Simulation summary

orthorhombic perovskite strontium metaplumbate, element: O, temperature: 1200, vacancies: 2 by PET-MAD, by classical dynamics → O diffusion activation energy E_a (2% of O sites vacant, MD with a universal MLIP) 0.56 eV